Ga2TeS2 in I41md, interstitial Te / r2SCAN+rVV10 with HSE06 band edges (remark: further charges may be stable) / (2+/0) transition level above the valence band: 0.47 eV / (2+/0) transition level below the conduction band: 2.54 eV / (0/-) acceptor level above the valence band: 2.67 eV / (0/-) acceptor level below the conduction band: 0.34 eV / (-/2-) double acceptor level above the valence band: 2.72 eV / (-/2-) double acceptor level below the conduction band: 0.30 eV
orthorhombic intermetallic V6Mo5Ir in Immm, #71 / PBEsol+DMFT at 600 K with a fixed double counting / magnetic-ion contribution to the states at the poorer edge of the DMFT gap (0 if there is no gap or a wide band sets it): 0.00 %
monoclinic lithium europium ruthenium oxide LiEu2RuO6 in P21/c, #14, 99Ru Mössbauer spectrum / r2SCAN / δIS (Ru, rel. to Ru metal): 0.11 mm/s / signed quadrupole coupling constant (QCC) of Ru: -0.17 mm/s / electric field gradient (EFG) Vzz at ruthenium nuclei: -2.20 ×10²¹ V/m² / asymmetry parameter of the electric field gradient at Ru: 0.86
tetragonal Sn4O9P2 in I-42m, #121 / r2SCAN+rVV10 / magnetic moment per atom: 0.00 μB/atom
rhombohedral intermetallic Y2RuGa3 in R-3m, #166 / r2SCAN / volume-specific absorption cross-section σ_abs/V of a small sphere in H₂O (400–700 nm): 16 μm²/μm³ / volume-specific absorption cross-section σ_abs/V of a small sphere in H₂O (700–1350 nm): 6.0 μm²/μm³
normal spinel TiMg2O4 in Fd-3m, #227, Ti self-interstitial / r2SCAN with HSE06 band edges / zero-phonon line for electron capture in charge state +3: 3.24 eV / relaxation energy E_rel (electron capture, initial charge +3): 1.17 eV / luminescence band maximum for radiative capture of an electron by the defect with charge +3: 2.07 eV / FWHM at 300 K of the luminescence from electron capture by a centre of charge +3: 0.63 eV
tetragonal barium nickel arsenide BaNi6As2 in P4/mmm, #123 / r2SCAN / second-order elastic constant C11: 190 GPa / second-order elastic constant C12: -3.9 GPa / second-order elastic constant C13: 82.8 GPa / second-order elastic constant C33: 116 GPa / second-order elastic constant C44: 51.2 GPa / second-order elastic constant C66: 0.4 GPa
stannite ZnCu2GeSe4, electrons / r2SCAN with spin–orbit coupling (remark: The undoped crystal's own electrons and holes change the coefficient by 10 μV/K or more up to 10¹⁸ per cm³ at 300 K, up to 10¹⁹ at 600 K and up to 10²⁰ at 900 K, and the second set's often at heavier doping and lower temperature too. Those values hang on the gap, and on giving electrons and holes the same relaxation time. r2SCAN usually makes a gap too narrow. HSE06 gives these bands a gap of 0.73 eV) / maximum S²σ/τ at 300 K: 4.0 ×10¹⁰ W/(m K² s) / maximum S²σ/τ at 600 K: 13 ×10¹⁰ W/(m K² s) / maximum S²σ/τ at 900 K: 23 ×10¹⁰ W/(m K² s)
hexagonal tin tungsten oxide Sn5W8O22 in P63/m, #176, S at the O position, Wyckoff 2a (0, 0, 0.25), at the chemical potential limit that most favors the defect / r2SCAN with HSE06 band edges / defect formation energy of the 0 charge state for EF at the valence band edge: 1.23 eV
monoclinic sodium calcium mercury fluoride Na2CaHgF8 in P2/m, #10 / r2SCAN shifted to the HSE06 gap / calculated absorption onset relative to the band gap: 0.04 eV / optical absorption edge at 10 μm⁻¹ (direct transitions only): 1.46 eV / 589 nm absorption coefficient due to k-conserving transitions: 21 per μm / limiting efficiency of a 0.5-micrometre-thick solar cell based on the direct absorption spectrum: 28.8 %
monoclinic magnesium zinc vanadium oxide Mg2ZnV2O8 in C2/m, #12 / RPA@r2SCAN / E_mix (ref. Mg3V2O8 and Zn3V2O8, both R-3m): -5.970 meV per atom
triclinic C24H20Br2N2O4 in P-1, #2 / r2SCAN+rVV10 / energy above the convex hull: 338 meV per atom / atomization energy per atom: 4.99 eV per atom / calculated density: 1.79 g/cm3
orthorhombic InSHSe in Cmc21, #36 / r2SCAN+rVV10 / absolute value of the nuclear quadrupole coupling constant of hydrogen: 0.131 MHz / highest ν_NQR(H): 0.099 MHz / electric field gradient (EFG) Vzz at selenium nuclei: -8.46 ×10²¹ V/m² / asymmetry parameter of the electric field gradient at Se: 0.90 / electric field gradient (EFG) Vzz at sulfur nuclei: 10.1 ×10²¹ V/m² / asymmetry parameter of the electric field gradient at S: 0.60
tetragonal Ga2CuIr2Ti2Mg in P-4m2, #115 / r2SCAN / shear modulus of elasticity: 50.6 GPa / Young's modulus (Y): 138 GPa / lateral contraction ratio ν: 0.37 / calculated density: 10.2 g/cm3 / inverse volume compressibility: 175 GPa / universal anisotropy index A^U: 4.3
Magnéli phase V5O9 in P-1 / r2SCAN+U / magnetic moment per atom: 0.50 μB/atom
cubic intermetallic Li2PtAl in F-43m, #216, (110) facet, d_slab = 6.4 Å / HSE06 / density of states within about 0.2 eV of the Fermi energy: 0.349 states/eV per atom
triclinic lead cadmium zinc selenide PbCd2ZnSe4 in P1, #1, P1 chemical order, 58% hetero-pairs / PBEsol / mean atomic volume: 27.0 A^3/atom
tetragonal magnesium rhodium germanide Mg2RhGe2 in P4/mbm, #127 / r2SCAN / unscreened plasma energy of the conduction electrons: 3.66 eV / lowest principal unscreened plasma frequency: 2.99 eV / lowest plasmon excitation energy: 15.97 eV / αs (opaque sample): 52 % / luminous transmittance of a 10 nm thick film: 25 % / spectral width of the indefinite-permittivity range: 0.18 eV
monoclinic C16H16 in P21/c, #14 / HSE06 / calculated bandgap energy: 3.26 eV
beta-Ta in P42/mnm, at 300 K / r2SCAN / phonon frequency below which 50% of the heat is carried: 56 cm⁻¹ / phonon frequency below which 90% of the heat is carried: 130 cm⁻¹
triclinic terbium osmium iodide Tb6OsI10 in P-1, #2, T/K = 300 / r2SCAN+rVV10 / lattice thermal conductivity κL in the a direction: 0.88 W/m·K / κL,b: 0.70 W/m·K / c-axis lattice thermal conductivity: 0.68 W/m·K
monoclinic strontium uranium neptunium sulfide Sr2UNpS6 in P21/c, #14 / r2SCAN+rVV10 / magnitude of ms(U) with SOC: 1.70 Bohr magnetons / magnitude of ms(Np) with SOC: 2.82 Bohr magnetons / net spin moment with SOC: 4.75 μB per formula unit
rhombohedral Sb2SeS2 in R-3m, #166, electrons / HSE06 with spin–orbit coupling / maximum S²σ/τ at 300 K for abs(S) ≥ 100 μV/K: 4.2 ×10¹⁰ W/(m K² s) / maximum S²σ/τ at 600 K for abs(S) ≥ 100 μV/K: 9.5 ×10¹⁰ W/(m K² s)
tetragonal hafnium zirconium oxide Hf3ZrO8 in I-42m, #121, under biaxial strain of +2% in the (001) plane / PET-OMAD-S (machine-learned potential) / mean atomic volume: 11.3 A^3/atom